Computed values

At the harmonic phonons (r2SCAN+U, with PBEsol+U's Born charges) level, CrNi$_{2}$LiO$_{4}$ in Fmmm shows an average phonon frequency (r2SCAN+U) of 364 cm^-1, a highest r2SCAN+U phonon frequency of 655 cm^-1, an E$_{ZPE}$ (r²SCAN+U) of 67.6 meV atom⁻¹ and a r2SCAN+U harmonic constant-volume heat capacity at 298 K of 152.8 J/(mol K).